DFT results

* CuTiSiAs in P4/nmm: r2SCAN+rVV10 net magnetic moment μ 0.0 μ_B/atom
* sodium hexafluoroantimonate in Fm-3m, -1.5% [111] uniaxial strain: TPSS average electron effective mass 0.97 m0
* B2 potassium chloride in Pm-3m: r2SCAN+rVV10 EST(h⁺) 0.81 eV, single-particle level of the hole polaron measured from the VBM 2.57 eV, hole hopping activation energy Ea 0.20 eV
* LuBr2 in P-3m1: r2SCAN+rVV10, for the best-conducting or the mean polarisation photon energy for an interband contribution of 1 to the imaginary permittivity (light polarized along the best-conducting direction or polarization-averaged) 0.85 eV, lowest plasmon energy for the electric field along the most conductive direction or averaged over directions 2.33 eV
* cubic BAs in F-43m, +0.8% uniaxial strain along [001]: LDA strain energy 0.664 meV atom⁻¹, σ (uniaxial, tension positive) 2.044 GPa
* zinc-blende aluminum phosphide: the RPA on the volume (on PBEsol's orbitals) equilibrium volume V0 within the random phase approximation (RPA) 20.57 Å³/atom
* NiAs-type magnesium selenide: GW (G₀W₀@PBEsol) calculated bandgap 3.5 eV; vs experiment: MgSe (zinc blende, F-43m): band gap 4.05 eV (300 K)
* calcium hexafluorosilicate in R-3: HSE06+D3 formation energy per atom -3.7 eV/atom; vs experiment: CaSiF6 (tetragonal): formation enthalpy -2824 kJ/mol (298.15 K)
* PtPaSe4 in P2/m: r2SCAN+rVV10 theoretical density 8.35 g/cm^3, cohesive energy 4.92 eV/atom, N(EF) 0.433 per eV per atom
* rock-salt CdS in Fm-3m: r2SCAN+rVV10 net magnetic moment μ 0.0 μ_B/atom
* PbLa2S4 in Pnma: r2SCAN+rVV10 net magnetic moment μ 0.0 μ_B/atom
* LaAuAl3 in I4mm: r2SCAN net magnetic moment μ 0.0 μ_B/atom
* B1 tantalum carbide: PBEsol theoretical density 14.61 g/cm^3, nearest-neighbor distance averaged over all atoms 2.222 angstrom, lattice parameter a 4.444 angstrom, mean distance between the tantalum site and the 6 closest atoms 2.222 angstrom; vs experiment: density 14.3 g/cm³ (298 K), a = 4.455 Å (rock-salt (B1), most probable value of several determinations)
* Re4Ti3Si2 in P-6: r2SCAN atomic volume 15 Å³/atom
* MnSrP2 in Cmme, double counting: following, kelvin: 600: PBEsol+DMFT at 600 K spectral weight on magnetic ions normalised to the total at the poorer edge of the DMFT energy gap, assigned 0 if there is no gap or a broad band sets it 0.0 %
* Cs2Hg2ZnPo4 in C222: r2SCAN+rVV10 K0 19 GPa
* SnAl2 in Fm-3m: r2SCAN+D3(BJ)-ATM formation energy per atom 0.4 eV/atom
* Mn2TeO6 in P312: r2SCAN atomic volume 11 Å³/atom
* Fe6LiGe4 in R-3m: PBE maximum atomic magnetic moment μ_max 1.98 Bohr magnetons, saturation magnetic polarisation Js 0.00 T, unsigned degree of spin polarisation at EF 0.0 %, magnetic energy difference ΔE = E_other − EFM (lowest-energy other order) -35 meV per magnetic atom
* Sn2CuPd in P-3m1: r2SCAN formation energy per atom -0.2 eV/atom
* InPdNi4P in P4/mmm: PBEsol electrical resistivity of a square nanowire 8 nm wide at 300 K 30.1 μΩ-cm
* Nb3Sb in Pm-3n, -2.4% [001] uniaxial strain: r2SCAN (remark: doubtful) electronic density of states near the Fermi level (within about 0.2 eV) 0.428 states/eV per atom
* GaMnY in Imma: r2SCAN atomic volume 20 Å³/atom
* AlBaGeH in P3m1: PBEsol formation energy per atom -0.6 eV/atom